DFT results

With r²SCAN + spin-orbit coupling, we obtain for free carriers (electrons) in monoclinic Nd(OH)2Cl (No. 11) a Seebeck coefficient S at T = 600 K and doping concentration 1e+18 cm⁻³ of -587 μV K⁻¹, a Seebeck coefficient S at T = 600 K and doping concentration 1e+19 cm⁻³ of -390 μV K⁻¹, a Seebeck coefficient S at T = 600 K and doping concentration 1e+20 cm⁻³ of -204 μV K⁻¹ and a Seebeck coefficient S at T = 600 K and doping concentration 1e+21 cm⁻³ of -76 μV K⁻¹. With HSE06 + spin-orbit coupling, we obtain for holes in RbZn2(BO3)Cl2 (R32) a Seebeck coefficient S at T = 600 K and doping concentration 1e+18 cm⁻³ of 731 μV K⁻¹, a Seebeck coefficient S at T = 600 K and doping concentration 1e+19 cm⁻³ of 532 μV K⁻¹, a Seebeck coefficient S at T = 600 K and doping concentration 1e+20 cm⁻³ of 334 μV K⁻¹ and a Seebeck coefficient S at T = 600 K and doping concentration 1e+21 cm⁻³ of 137 μV K⁻¹. Calculations on free carriers (electrons) in orthorhombic LaY7O12 (No. 24) with r²SCAN + spin-orbit coupling yield a Seebeck coefficient S at T = 600 K and doping concentration 1e+18 cm⁻³ of -517 μV K⁻¹, a Seebeck coefficient S at T = 600 K and doping concentration 1e+19 cm⁻³ of -321 μV K⁻¹, a Seebeck coefficient S at T = 600 K and doping concentration 1e+20 cm⁻³ of -143 μV K⁻¹ and a Seebeck coefficient S at T = 600 K and doping concentration 1e+21 cm⁻³ of -16 μV K⁻¹. With r²SCAN + spin-orbit coupling, we obtain for hole-type charge carriers in trigonal ordered Mg0.5Cd0.5Se0.5S0.5 (No. 156) a Seebeck coefficient S at T = 600 K and doping concentration 1e+18 cm⁻³ of 593 μV K⁻¹, a Seebeck coefficient S at T = 600 K and doping concentration 1e+19 cm⁻³ of 396 μV K⁻¹, a Seebeck coefficient S at T = 600 K and doping concentration 1e+20 cm⁻³ of 211 μV K⁻¹ and a Seebeck coefficient S at T = 600 K and doping concentration 1e+21 cm⁻³ of 91 μV K⁻¹.